compound & space group & system & method & remark & result \\
\hline
Sc$_{2}$InO & P6$_{3}$/mmc, no. 194 & temperature: 300 & r2SCAN meta-GGA & without scattering by electrons; metallic, and in good metals electrons carry most of the heat; the lattice part leaves out scattering by electrons, so may be too high & LTC in the direction of easiest heat flow at 300 K from the phonon Boltzmann equation at the r2SCAN level 11.26 W/m-K; Tr(κ$_{L}$)/3 of the isotopically pure material at 300 K (BTE, r2SCAN functional) 9.98 W/m-K; κ$_{L}$ along a at 300 K (BTE, r2SCAN) 11.26 W/m-K; component of the lattice thermal conductivity tensor along b at 300 K (DFT-r2SCAN, BTE) 11.26 W/m-K; phonon thermal conductivity along the c axis at 300 K from r2SCAN Boltzmann transport calculations 7.35 W/m-K \\
CuCd$_{2}$AlSe$_{2}$S$_{2}$ & Cm, no. 8 & - & r2SCAN+rVV10 & - & LTC in the direction of easiest heat flow at 300 K from the phonon Boltzmann equation at the r2SCAN level 3.65 W/m-K \\
Lu2SiO5 & P21/c & - & r2SCAN meta-GGA & - & LTC in the direction of easiest heat flow at 300 K from the phonon Boltzmann equation at the r2SCAN level 4.70 W/m-K \\
TlAl$_{3}$Te$_{5}$ & P2$_{1}$, no. 4 & - & r2SCAN meta-GGA & - & LTC in the direction of easiest heat flow at 300 K from the phonon Boltzmann equation at the r2SCAN level 0.49 W/m-K \\
BeInAsTe & R3m & temperature: 300 & r2SCAN+rVV10 & - & LTC in the direction of easiest heat flow at 300 K from the phonon Boltzmann equation at the r2SCAN level 22.06 W/m-K; Tr(κ$_{L}$)/3 of the isotopically pure material at 300 K (BTE, r2SCAN functional) 20.91 W/m-K; Γ$_{4ph}$/Γ$_{total}$ of heat-carrying phonons at 300 K (r2SCAN, BTE) 11.1 %; MFP below which phonons contribute 50% of κ$_{lat}$ at 300 K (r²SCAN, BTE) 155.7 nm; κ$_{L}$ along a at 300 K (BTE, r2SCAN) 22.06 W/m-K; component of the lattice thermal conductivity tensor along b at 300 K (DFT-r2SCAN, BTE) 22.06 W/m-K \\
KVO2(TeO4)·H2O & P21/c & - & r2SCAN meta-GGA & - & LTC in the direction of easiest heat flow at 300 K from the phonon Boltzmann equation at the r2SCAN level 1.48 W/m-K \\
Mg$_{2}$ZnSe$_{2}$S & Cmc2$_{1}$, no. 36 & - & r2SCAN meta-GGA & - & LTC in the direction of easiest heat flow at 300 K from the phonon Boltzmann equation at the r2SCAN level 11.11 W/m-K \\
Rb$_{2}$SnAs$_{2}$ & Ibam, no. 72 & - & r2SCAN+rVV10 & - & LTC in the direction of easiest heat flow at 300 K from the phonon Boltzmann equation at the r2SCAN level 1.36 W/m-K \\
Be$_{5}$PoTe$_{4}$ & R3m, no. 160 & temperature: 300 & r2SCAN+rVV10 & - & LTC in the direction of easiest heat flow at 300 K from the phonon Boltzmann equation at the r2SCAN level 52.06 W/m-K; Tr(κ$_{L}$)/3 of the isotopically pure material at 300 K (BTE, r2SCAN functional) 64.66 W/m-K; Γ$_{4ph}$/Γ$_{total}$ of heat-carrying phonons at 300 K (r2SCAN, BTE) 9.4 %; MFP below which phonons contribute 50% of κ$_{lat}$ at 300 K (r²SCAN, BTE) 135.0 nm; κ$_{L}$ along a at 300 K (BTE, r2SCAN) 52.06 W/m-K; component of the lattice thermal conductivity tensor along b at 300 K (DFT-r2SCAN, BTE) 52.06 W/m-K \\
Sr$_{3}$GeBr$_{2}$ & C2/m, no. 12 & temperature: 300 & r2SCAN meta-GGA & - & LTC in the direction of easiest heat flow at 300 K from the phonon Boltzmann equation at the r2SCAN level 0.64 W/m-K; Tr(κ$_{L}$)/3 of the isotopically pure material at 300 K (BTE, r2SCAN functional) 0.54 W/m-K; Γ$_{4ph}$/Γ$_{total}$ of heat-carrying phonons at 300 K (r2SCAN, BTE) 26.0 %; MFP below which phonons contribute 50% of κ$_{lat}$ at 300 K (r²SCAN, BTE) 5.4 nm; κ$_{L}$ along a at 300 K (BTE, r2SCAN) 0.63 W/m-K; component of the lattice thermal conductivity tensor along b at 300 K (DFT-r2SCAN, BTE) 0.51 W/m-K \\
GaAlN$_{2}$ & R3m, no. 160 & temperature: 300 & r2SCAN meta-GGA & - & LTC in the direction of easiest heat flow at 300 K from the phonon Boltzmann equation at the r2SCAN level 171.53 W/m-K; Tr(κ$_{L}$)/3 of the isotopically pure material at 300 K (BTE, r2SCAN functional) 165.36 W/m-K; Γ$_{4ph}$/Γ$_{total}$ of heat-carrying phonons at 300 K (r2SCAN, BTE) 2.0 %; MFP below which phonons contribute 50% of κ$_{lat}$ at 300 K (r²SCAN, BTE) 247.3 nm; κ$_{L}$ along a at 300 K (BTE, r2SCAN) 171.53 W/m-K; component of the lattice thermal conductivity tensor along b at 300 K (DFT-r2SCAN, BTE) 171.53 W/m-K \\